monoclinic lanthanum calcium borate (CaLa2B10O19) [C2] | r2SCAN meta-GGA | shear modulus μ 59.4 GPa | E 152 GPa | Poisson coefficient 0.28 | density 3.66 g cm⁻³ | bulk modulus under hydrostatic loading 113 GPa | universal elastic anisotropy index 1.5; vs experimental value: density = 3.665 g/cm³ (single crystal)
Ca4SeS3 [P2/c], at 600 K | r2SCAN meta-GGA | ω at 50% κ_ph accumulation 67 cm-1 | ω at 90% κ_ph accumulation 163 cm-1